Computed values

At the PBE+U level, CsF6MnZn [Imma] shows a magnetic moment per formula unit of 0.00 μB.